r2SCAN+rVV10 predicts that GaMg2AgSe4 [I-42m, No. 121] has a specific heat at constant volume at 298 K of 0.344 kJ/(kg K).
r2SCAN+rVV10 predicts that AgInGa2Br8 [P-3] has a mean Bader charge on silver atoms of 0.55 e, a mean Bader charge on indium atoms of 0.81 e, a mean Bader charge on gallium atoms of 1.39 e and a mean Bader charge on bromine atoms of -0.52 e.
r²SCAN predicts that Ir5Rh2Fe [I4/mmm, No. 139] has an EFG asymmetry parameter η at the Fe site of 1.
r²SCAN predicts that Ti2Hf3Si3B [P63/mcm, No. 193] (remark: the magnetic order is undecided) has a magnetization M of 0.0 μB/atom.
HSE06 predicts that arsenic replacing silicon at the interface between TiN(001) and Si(001) (1.35×10¹⁴/cm²) (remark: the reference site may not be converged; an idealized interface; the same calculation in r2SCAN failed its lab check) has an E(impurity at interface) − E(impurity in bulk Si) of -1.50 eV.
r2SCAN+rVV10 predicts that C18H17N3O [P21, No. 4] has a number of electrons in occupied 2p states per C atom of 2.8, an occupied C 2p band center relative to the valence band maximum of -4.95 eV, a number of electrons in occupied 1s states per H atom of 0.7, an occupied H 1s band center relative to the valence band maximum of -5.88 eV, a number of electrons in occupied 2p states per O atom of 4.7 and an occupied O 2p band center relative to the valence band maximum of -3.15 eV.
HSE06 gives the point defect Ge_i in SnGeO4 [I41md, No. 109] (remark: further charges may be stable) an ε(+2/+4) − Ev of 1.97 eV, an Ec − ε(+2/+4) of 1.09 eV, an ε(+1/+2) − Ev of 3.00 eV, an Ec − ε(+1/+2) of 0.06 eV, an ε(0/+1) − Ev of 3.04 eV and an Ec − ε(0/+1) of 0.01 eV.
r²SCAN predicts that GaPd8Nb2 [Immm, No. 71] has a free-carrier plasma frequency of 2.99 eV, a root-mean-square Fermi velocity of 3.55 ×10⁵ m/s, a resistivity–mean free path product (ρλ) of 22.2 ×10⁻¹⁶ Ω m², a lowest Drude plasma frequency of 1.66 eV, a plasma frequency along the direction where it is highest of 3.72 eV and a figure of merit ρλ along the optimal transport axis of 14.8 ×10⁻¹⁶ Ω m².
r2SCAN+SOC predicts that holes in Al3YN4 [Cm, No. 8] has a Seebeck coefficient (1e+18 cm⁻³ doping, 600 K) of 749 μV K⁻¹, a Seebeck coefficient (1e+19 cm⁻³ doping, 600 K) of 551 μV K⁻¹, a Seebeck coefficient (1e+20 cm⁻³ doping, 600 K) of 352 μV K⁻¹ and a Seebeck coefficient (1e+21 cm⁻³ doping, 600 K) of 156 μV K⁻¹.
HSE06 predicts that MnMgP2O7 [P-1, No. 2] has a maximum magnitude of the atomic-sphere moment μ(Mn) of 4.14 Bohr magnetons.
r2SCAN+rVV10 predicts that C11H15ClN4 [P21, No. 4] has a bulk modulus B of 13 GPa.
r²SCAN gives C16H18ClN3O [P-1, No. 2] a non-SOC r2SCAN band gap of 2.58 eV.
r²SCAN gives AlPdCoSc [F-43m, No. 216] a real part of the dielectric constant at a wavelength of 633 nm of -0.55 and an imaginary part of the dielectric constant at a wavelength of 633 nm of 14.
PBEsol gives LiGeSb [P63mc] a cell volume per atom of 23 Å³/atom.
r2SCAN+rVV10 with HSE06 band edges predicts that rhombohedral RbIO3(11-20) with an orthorhombic TiB(001) overlayer (remark: this method failed a lab check: a barrier's change between two metals on one substrate) has a Schottky barrier Φn of 1.26 eV and a Schottky barrier Φp of 2.33 eV.
r²SCAN predicts that U2Ni2In [P4/mbm] has a bulk modulus B of 103 GPa.
r2SCAN+rVV10 predicts that the orthorhombic IrSi(011)/orthorhombic NbB(111) interface has a work of interfacial separation of 3.88 J m-2, a d_min (film–substrate) of 2.08 Å and a Φ(film) − Φ(substrate) of 0.63 eV.
HSE06 predicts that Rb2FeCl2F2 [C2/m] has a theoretical smallest direct band-gap energy Eg,dir of 4.41 eV.
r²SCAN gives Pd3Sc4Ge [R-3m, No. 166] a ⟨V_Bader⟩(Sc) of 11.1 Å³, a ⟨V_Bader⟩(Pd) of 25.0 Å³ and a ⟨V_Bader⟩(Ge) of 25.5 Å³.
PBEsol gives FeCu2SiS4 [I-42m, No. 121] (remark: not the ground state) a magnetization M of 0.5 μB/atom.
r2SCAN+rVV10 with HSE06 band edges predicts that monolayer ZrS3 on Co(0001) (remark: the sheet didn't stay whole; this method failed a lab check: a barrier's change between two contacts, against spectra) has a Schottky barrier Φn of 0.153 eV and a Schottky barrier Φp of 1.871 eV.
PBEsol gives ZnPt2Y [I4/mmm, No. 139] a theoretical band gap of 0.0 eV.
r²SCAN predicts that RhEr2K3S6 [C2/m, No. 12] has a G-modulus of 29 GPa and an elastic modulus of 74 GPa.
r2SCAN+rVV10 gives Bi2Sc2Ca2As [I4/mmm, No. 139] a D(EF) with spin-orbit interaction of 0.67 per eV per atom.
r²SCAN gives Zn2MnSc3 [P4/mmm, No. 123] a shortest Sc–Zn bond length of 2.89 Å and a shortest Sc–Mn bond length of 2.91 Å.
r²SCAN predicts that Ga3NiSc6 [P21/m, No. 11] has a number of electrons in occupied 3d states per Sc atom of 1.9, a centroid of the occupied Sc 3d PDOS (EF = 0) of -1.53 eV, a number of electrons in occupied 3d states per Ni atom of 8.8, a centroid of the occupied Ni 3d PDOS (EF = 0) of -2.12 eV, a number of electrons in occupied 4s states per Ga atom of 1.3 and a centroid of the occupied Ga 4s PDOS (EF = 0) of -6.49 eV.
r²SCAN predicts that AuMg3Y4 [P4/mmm, No. 123] has an unscreened intraband plasma energy of 3.32 eV, a smallest eigenvalue of the unscreened plasma frequency tensor of 3.16 eV, a lowest plasmon frequency of 11.50 eV, a negative of the ratio of the real to the imaginary part of the permittivity at 633 nm of 0.20, a percentage of solar radiation absorbed by an opaque slab of 44 % and a light transmittance τv of a 10 nm layer of 32 %.
HSE06 gives TiCu4S4 [I-42m, No. 121] a theoretical band gap of 2.5 eV.
r2SCAN+rVV10 gives the CuRhZr2(331) surface [Fm-3m, No. 225] a workfunction of 3.6 eV.
r²SCAN gives Mn16SiC4 [C2/m, No. 12] a mean Bader charge on manganese atoms of 0.44 e, a mean Bader charge on silicon atoms of -0.88 e and a mean Bader charge on carbon atoms of -1.55 e.
r2SCAN+SOC gives Al3FeY2 [P63/mmc, No. 194] a local orbital moment on Y for spin quantisation along the a axis of 0.000 Bohr magnetons.
r²SCAN predicts that Pd5SiBi [P4/mmm] has an ε2 at 3 eV excluding the intraband (Drude) term of 12 and an ε2 at 5 eV excluding the intraband (Drude) term of 6.4.